Simulation summary

Task: estimate the DFT-r2SCAN result for the (110) surface of orthorhombic Fe3B [Pnma].
Answer: work function 4.61 eV

Task: estimate the r²SCAN + spin-orbit coupling result for Sc4OsCl4 (scandium osmium chloride) [C2/c] (remark: The undoped crystal's own electrons and holes change the coefficient by 10 μV/K or more up to 10¹⁸ per cm³ at 600 K and up to 10²⁰ at 900 K, and the second set's often at heavier doping and lower temperature too. Those values hang on the gap, and on giving electrons and holes the same relaxation time. r2SCAN usually makes a gap too narrow. HSE06 gives these bands a gap of 1.30 eV).
Answer: undoped carriers of each sign (600 K) 8.1e+17 per cm³ and undoped carriers of each sign (900 K) 1.5e+19 per cm³

Q: What does DFT-r2SCAN give for ScPd7As2 [I4/mmm]?
A: The resistivity times mean free path along worst axis is 23.1 ×10⁻¹⁶ Ω m².

Task: estimate the DFT-r2SCAN result for AmFrO8Se2 [P-1].
Answer: effective density of valence states at 300 K 6.5e+20 per cm³, distance to the next valence band of its spin 0.02 eV and distance to the valence top of the other spin 2.10 eV

Q: What does MACE-MPA-0 (machine-learned potential) give for InBiO2 (indium bismuth oxide) [R-3m]?
A: The lowest optical phonon at the zone centre (negative if imaginary) is 62.39 cm⁻¹.

Q: What does HSEsol give for ZrNbMo2Ge2 (zirconium niobium molybdenum germanide) [P4mm] (remark: doubtful: the cell is unstable against strain in DFT)?
A: The elastic constant C11 is 239.7 GPa, the elastic constant C12 is 264.1 GPa, the elastic constant C13 is 114.6 GPa, the elastic constant C33 is 407.6 GPa and the elastic constant C44 is 92.63 GPa.

Q: What does DFT-r2SCAN give for CaTiSe2 (calcium titanium selenide) [R-3m]?
A: The net magnetic moment is 0.00 μB per atom.

Q: What does r²SCAN+rVV10 give for monoclinic MnSb2S4 [C2/m]?
A: The elastic constant (C44) is 1.7 GPa, the elastic constant (C55) is 15.4 GPa, the elastic constant (C66) is 33.7 GPa, the elastic constant (C15) is -3.4 GPa, the elastic constant (C25) is 0.2 GPa and the elastic constant (C35) is -0.1 GPa.

Q: What does r²SCAN shifted to the HSE06 gap give for GaAl2P3 (gallium aluminum phosphide) [Cc]?
A: The theoretical onset above band gap is 1.08 eV, the onset of direct absorption at 10 per μm is 3.85 eV, the direct absorption at 589 nm is 0.00 per μm and the efficiency of an ideal solar cell 0.5 μm thick by direct absorption is 1.5 %.

Q: What does HSE06 + spin-orbit coupling give for n-type conduction in elpasolite cesium sodium yttrium fluoride?
A: The highest power factor over relaxation time (300 K) is 2.8 ×10¹⁰ W/(m K² s), the highest power factor over relaxation time (600 K) is 7.7 ×10¹⁰ W/(m K² s) and the highest power factor over relaxation time (900 K) is 15 ×10¹⁰ W/(m K² s).

Task: estimate the r²SCAN+rVV10 result for ClRhSe [P3m1].
Answer: field gradient Vzz (Rh) -1.44 ×10²¹ V/m², field gradient's asymmetry (Rh) 0.00, field gradient Vzz (Se) -18.2 ×10²¹ V/m², field gradient's asymmetry (Se) 0.00, field gradient Vzz (Cl) 3.46 ×10²¹ V/m² and field gradient's asymmetry (Cl) 0.00

Task: estimate the r²SCAN+rVV10 result for Ba3Sn2As4 (barium tin arsenide) [C2/c].
Answer: electron mass (along b) 0.24 m_e, electron mass (at 12° from a) 0.50 m_e and electron mass (at 12° from the normal to the ab plane) 3.9 m_e

Q: What does DFT-HSE06 give for Hf3MoC4 (hafnium molybdenum carbide) [I4/mmm]?
A: The volume is 11.8 Å³ per atom.

Task: estimate the DFT-PBEsol result for Li2CaMgBr4Cl2 [P1] (+1% uniaxial strain along [010]).
Answer: energy relative to the unstrained cell 0.254 meV/atom and uniaxial stress, positive in tension 0.338 GPa

Q: What does PBEsol+D3(BJ)-ATM give for NaTaF6 [Fm-3m] (remark: doubtful)?
A: The mean electron effective mass is 7.09 electron masses.

Q: What does r²SCAN+U give for CoIn2O8Te [Cmmm] (calculated at 300 K)?
A: The lattice thermal conductivity (a) is 11 W/(m K), the lattice thermal conductivity (b) is 8.0 W/(m K) and the lattice thermal conductivity (c) is 9.9 W/(m K).